With PBE+D3, we obtain for spinel CdCr2S4 (Fd-3m) (remark: D3 may have made this false) a cell volume V (56 atoms) of 1053 Å³ and a volume per atom of 18.81 Å³. With GGA-PBEsol, we obtain for AlGa2InP4 (Cm, #8) a cell volume V of 343.0 Å³, a number of atoms in the cell of 16 and a volume per atom of 21.44 Å³. Calculations on B2CLa (Pbam, #55) with r²SCAN yield a cell volume V of 197.3 Å³ and a number of formula units Z of 4. With r²SCAN, we obtain for LiCd3 (P63/mmc) a cell volume V of 156.6 Å³ and a number of formula units Z of 2. Calculations on NbNiGe (I4/mmm) with PET-OMat-S (machine-learned potential) yield a cell volume V of 174.7 Å³ and a number of formula units Z of 4. With GFN1-xTB (tight binding), we obtain for S2Ti (C2/m, #12) a cell volume V of 504.6 Å³ and a number of atoms in the cell of 24. Calculations on InSb with r²SCAN+rVV10, at 300 K with vibrations yield a cell volume V (8 atoms) of 278.8 Å³. Calculations on CsF7Xe (P213, #198) with r²SCAN yield a cell volume V (Z = 4) of 618.5 Å³ and a volume per atom of 17.18 Å³. With r²SCAN, we obtain for CoFe2Ir3 (Cmmm, #65) a cell volume V of 317.3 Å³ and a number of atoms in the cell of 24. Calculations on Bi2GeS5Sn (R3m, #160) with r²SCAN+rVV10 yield a cell volume V (hexagonal axes) of 675.0 Å³ and a number of formula units Z of 3. Calculations on Sc4Ni5Zn (P4/mmm) with PET-OMat-S (machine-learned potential) yield a cell volume V of 150.6 Å³ and a number of atoms in the cell of 10. With PBE+D3, we obtain for InBNP (P3m1) a cell volume V of 67.26 Å³ and a number of formula units Z of 1. With r²SCAN, we obtain for CuIr3Zn4 (Cmmm, #65) a cell volume V (16 atoms) of 214.5 Å³ and a volume per atom of 13.40 Å³. Calculations on GeLaLiS3 (Pnma, #62) with r²SCAN+rVV10 yield a cell volume V (Z = 4) of 503.3 Å³. With r²SCAN, we obtain for Zr6ZnTe2 (P-62m) a cell volume V of 196.5 Å³ and a number of formula units Z of 1. With r²SCAN, we obtain for In3Ru (P42/mnm, #136) a cell volume V of 361.1 Å³ and a number of formula units Z of 4. With r²SCAN, we obtain for GaS (Fm-3m, #225) a cell volume V of 142.0 Å³ and a number of atoms in the cell of 8. Calculations on Ca3Cd8 (Im-3m, #229) with MACE-MPA-0 (machine-learned potential) yield a cell volume V of 1159 Å³ and a number of formula units Z of 4. Calculations on AgAu2GeSr (Imm2, #44) with r²SCAN yield a cell volume V (Z = 2) of 222.4 Å³. With MACE-MPA-0 (machine-learned potential), we obtain for C2SiTa (P3m1, #156) a cell volume V of 148.7 Å³, a number of formula units Z of 3 and a volume per atom of 12.39 Å³. Calculations on Te4Ti5 (I4/m, #87) with r²SCAN yield a cell volume V (18 atoms) of 390.6 Å³. Calculations on OTi (Pm-3m, #221) with r²SCAN+U yield a cell volume V of 68.22 Å³ and a number of formula units Z of 3. Calculations on La2O3 (Pnma, #62) with r²SCAN yield a cell volume V of 316.9 Å³ and a number of formula units Z of 4. With GGA-PBEsol, we obtain for KF (Fm-3m) a cell volume V of 149.7 Å³, a number of formula units Z of 4 and a volume per atom of 18.71 Å³.